Q: What does r²SCAN+rVV10 give for triclinic CuC5N2H5I in P-1?
A: The bulk modulus is 21 GPa.